Computed values

1. HgMg3Te4 [P-43m]: LDA unit-cell volume (8 atoms) 259.6 Å³